BiInSe$_3$ in Cmc2$_1$, orthorhombic by r2SCAN+rVV10 => effective electron mass in the a direction 0.19 m_e, electron effective mass m$_e$* along the b direction 0.40 m_e, electron mass parallel to the c-axis 0.61 m_e
TlAgCu2Br4 in I222 by r2SCAN+rVV10 => effective electron mass in the a direction 0.40 m_e, electron effective mass m$_e$* along the b direction 1.0 m_e, electron mass parallel to the c-axis 1.1 m_e
CaPaWO6 in P-31c by r²SCAN => effective mass of electrons in the (001) plane 1.7 m_e, electron mass parallel to the c-axis 13 m_e
CaCrSi4O10 in P4/ncc by r2SCAN+U => effective mass of electrons in the (001) plane 0.69 m_e, electron mass parallel to the c-axis 0.66 m_e
RbTlBiBr6 in P312 by r2SCAN+rVV10 => effective mass of electrons in the (001) plane 3.7 m_e, electron mass parallel to the c-axis 4.9 m_e
Cs$_2$Rb$_3$TlCl$_6$ in C2/m, monoclinic by r2SCAN+rVV10 => electron effective mass m$_e$* along the b direction 0.50 m_e, electron mass parallel to the c-axis 0.77 m_e, electron effective mass perpendicular to the bc plane 3.2 m_e
KPN2 in I-42d by r²SCAN => effective mass of electrons in the (001) plane 1.7 m_e, electron mass parallel to the c-axis 0.87 m_e
NaNiPS$_4$ in I4/mcm, tetragonal by r²SCAN => effective mass of electrons in the (001) plane 1.4 m_e, electron mass parallel to the c-axis 0.55 m_e
In3SbS6 in P21/m by r2SCAN+rVV10 => electron effective mass m$_e$* along the b direction 0.33 m_e, electron effective mass at 2° from the a axis 0.53 m_e, electron effective mass in a direction tilted 2 degrees from the perpendicular to the ab plane 1.5 m_e
CsSrMnI$_6$ in P1, triclinic by r2SCAN+U+rVV10 => effective electron mass in the a direction 8.6 m_e
Li$_2$Si$_2$O$_5$ in Ccc2, orthorhombic by r²SCAN => electron mass parallel to the c-axis 0.54 m_e, effective electron mass in the a direction 0.57 m_e, electron effective mass m$_e$* along the b direction 0.58 m_e
Y$_3$CmZr$_4$O$_{14}$ in R-3m, rhombohedral by r²SCAN => effective mass of electrons in the (001) plane 0.74 m_e, electron mass parallel to the c-axis 0.76 m_e
LiTl2RhCl6 in P-3m1 by r2SCAN+rVV10 => effective mass of electrons in the (001) plane 1.1 m_e, electron mass parallel to the c-axis 7.2 m_e
ZrF$_4$ in C2/c, monoclinic by r²SCAN => electron effective mass m$_e$* along the b direction 1.2 m_e, conduction-band effective mass at 16° from the c axis 1.4 m_e, electron eff. mass (16° off the (100) normal) 1.7 m_e
LuP5O14 in C2/c by r²SCAN => conduction-band effective mass at 5° from the c axis 0.59 m_e, conduction-band effective mass normal to that direction 0.52 m_e
C$_9$H$_{10}$N$_2$O$_4$S in P2$_1$, monoclinic by r2SCAN+rVV10 => electron effective mass m$_e$* along the b direction 1.2 m_e, effective electron mass in the a direction 4.9 m_e, electron mass parallel to the c-axis 26 m_e